DFT results

DFT-r2SCAN predicts that intermetallic BaRh2In2 [No. 129] has a G-modulus of 20.6 GPa, a Young's modulus (Y) of 56.9 GPa, a ν of 0.38, a density of 8.05 g cm⁻³, an incompressibility K of 80.4 GPa and a universal anisotropy of 0.43.
DFT-r2SCAN gives intermetallic Sr2Ag5Ga5 [No. 47] a G-modulus of 35 GPa and a Young's modulus (Y) of 89 GPa.
r2SCAN+rVV10 gives MgCdZn2Te4 (magnesium cadmium zinc telluride) [No. 121] a G-modulus of 17.7 GPa, a Young's modulus (Y) of 47.1 GPa, a ν of 0.33, a density of 5.22 g cm⁻³, an incompressibility K of 45.7 GPa and a universal anisotropy of 0.76.
DFT-r2SCAN predicts that YbFeB4 (ytterbium iron boride) [No. 55] has a G-modulus of 194 GPa, a Young's modulus (Y) of 437 GPa, a ν of 0.13, a density of 8.21 g cm⁻³, an incompressibility K of 192 GPa and a universal anisotropy of 0.13.
r2SCAN+rVV10 gives Cu2S3Si [No. 36] a G-modulus of 40 GPa and a Young's modulus (Y) of 104 GPa.
r2SCAN+U predicts that MgMn3Mo4O16 (magnesium manganese molybdenum oxide) [No. 3] has a G-modulus of 40 GPa and a Young's modulus (Y) of 108 GPa.
DFT-r2SCAN predicts that Sc5TaC4 (scandium tantalum carbide) [No. 12] has a G-modulus of 99.3 GPa, a Young's modulus (Y) of 238 GPa, a ν of 0.20, a density of 5.07 g cm⁻³, an incompressibility K of 131 GPa and a universal anisotropy of 0.11.
DFT-r2SCAN predicts that YSc2Pt9 [P4/mmm] has a G-modulus of 87.2 GPa, a Young's modulus (Y) of 229 GPa, a ν of 0.31, a density of 16.5 g cm⁻³, an incompressibility K of 205 GPa and a universal anisotropy of 0.22.
DFT-r2SCAN predicts that intermetallic Nb2CuAl3 [No. 194] has a G-modulus of 122 GPa, a Young's modulus (Y) of 292 GPa, a ν of 0.20, a density of 6.06 g cm⁻³, an incompressibility K of 162 GPa and a universal anisotropy of 0.01.
DFT-r2SCAN predicts that Y2Pd2O7 (yttrium palladium oxide) [No. 227] has a G-modulus of 102 GPa, a Young's modulus (Y) of 261 GPa, a ν of 0.28, a density of 6.40 g cm⁻³, an incompressibility K of 200 GPa and a universal anisotropy of 0.03.
DFT-r2SCAN predicts that SnIrO4 (tin iridium oxide) [No. 65] has a G-modulus of 89.3 GPa, a Young's modulus (Y) of 238 GPa, a ν of 0.33, a density of 9.04 g cm⁻³, an incompressibility K of 228 GPa and a universal anisotropy of 3.0.
r2SCAN+U predicts that Cl2Fe2O5Sr3 [No. 139] has a G-modulus of 44.8 GPa, a Young's modulus (Y) of 112 GPa, a ν of 0.25, a density of 4.67 g cm⁻³, an incompressibility K of 65.6 GPa and a universal anisotropy of 1.4.
DFT-r2SCAN predicts that BaAl2Ge2 [P-3m1] has a G-modulus of 39 GPa and a Young's modulus (Y) of 96 GPa.
DFT-r2SCAN predicts that CsAlS2 [I4/mcm] has a G-modulus of 12 GPa and a Young's modulus (Y) of 32 GPa.
DFT-r2SCAN predicts that intermetallic Y2Pd4GaAl3 [No. 115] has a G-modulus of 22.8 GPa, a Young's modulus (Y) of 64.1 GPa, a ν of 0.41, a density of 6.82 g cm⁻³, an incompressibility K of 115 GPa and a universal anisotropy of 2.2.
DFT-r2SCAN predicts that B6O18SnSr7 [No. 148] has a G-modulus of 39.9 GPa, a Young's modulus (Y) of 100 GPa, a ν of 0.26, a density of 4.34 g cm⁻³, an incompressibility K of 66.7 GPa and a universal anisotropy of 0.25.
DFT-r2SCAN predicts that intermetallic Cr3MnAl2 [No. 99] has a G-modulus of 84 GPa.
r2SCAN+rVV10 gives RbErTe2 (rubidium erbium telluride) [No. 166] a G-modulus of 20 GPa and a Young's modulus (Y) of 50 GPa.
r2SCAN+rVV10 predicts that C6H7K2NO9S [P-1] has a G-modulus of 7.7 GPa, a Young's modulus (Y) of 20.7 GPa, a ν of 0.35, a density of 1.95 g cm⁻³, an incompressibility K of 21.3 GPa and a universal anisotropy of 5.6.
DFT-r2SCAN gives intermetallic Sc5Rh4Au [No. 123] a G-modulus of 56.1 GPa, a Young's modulus (Y) of 149 GPa, a ν of 0.32, a density of 8.08 g cm⁻³, an incompressibility K of 142 GPa and a universal anisotropy of 0.06.
r2SCAN+rVV10 predicts that La5GeTe4 [I4/m] has a G-modulus of 31.0 GPa, a Young's modulus (Y) of 79.3 GPa, a ν of 0.28, a density of 6.39 g cm⁻³, an incompressibility K of 59.6 GPa and a universal anisotropy of 2.5.
DFT-r2SCAN predicts that intermetallic La5AgZn4 [No. 123] has a G-modulus of 24.7 GPa, a Young's modulus (Y) of 63.6 GPa, a ν of 0.29, a density of 6.62 g cm⁻³, an incompressibility K of 50.4 GPa and a universal anisotropy of 0.68.
DFT-r2SCAN predicts that intermetallic Mg6Ir7Al16 [No. 225] has a G-modulus of 68.9 GPa, a Young's modulus (Y) of 178 GPa, a ν of 0.29, a density of 6.93 g cm⁻³, an incompressibility K of 140 GPa and a universal anisotropy of 0.46.
DFT-r2SCAN gives ordered Ga0.75Al0.25N [No. 8] a G-modulus of 118 GPa and a Young's modulus (Y) of 296 GPa.
r2SCAN+rVV10 predicts that Cs2TiTe3 [Cmcm] has a G-modulus of 6 GPa and a Young's modulus (Y) of 17 GPa.
DFT-r2SCAN predicts that V4SiSe4S4 [F-43m] has a G-modulus of 40.4 GPa, a Young's modulus (Y) of 97.2 GPa, a ν of 0.20, a density of 4.39 g cm⁻³, an incompressibility K of 54.7 GPa and a universal anisotropy of 0.16.
DFT-r2SCAN predicts that Cs2C3HO3N3·2H2O [No. 44] has a G-modulus of 8.8 GPa, a Young's modulus (Y) of 23.5 GPa, a ν of 0.33, a density of 2.93 g cm⁻³, an incompressibility K of 21.0 GPa and a universal anisotropy of 2.7.
DFT-r2SCAN gives Cs2CrF6 (cesium chromium fluoride) [No. 139] a G-modulus of 7 GPa and a Young's modulus (Y) of 19 GPa.
DFT-r2SCAN gives Pr2(HPO3)3·H2O [No. 14] a G-modulus of 27.2 GPa, a Young's modulus (Y) of 69.8 GPa, a ν of 0.28, a density of 3.71 g cm⁻³, an incompressibility K of 51.2 GPa and a universal anisotropy of 0.55.
DFT-r2SCAN predicts that Sc2Zr3C4 (scandium zirconium carbide) [No. 12] has a G-modulus of 119 GPa and a Young's modulus (Y) of 285 GPa.
DFT-r2SCAN gives AgSi15C16 [Cm] a G-modulus of 173 GPa and a Young's modulus (Y) of 410 GPa.
DFT-r2SCAN predicts that YZn12 [I4/mmm] has a G-modulus of 60.6 GPa, a Young's modulus (Y) of 150 GPa, a ν of 0.24, a density of 7.39 g cm⁻³, an incompressibility K of 94.6 GPa and a universal anisotropy of 0.20.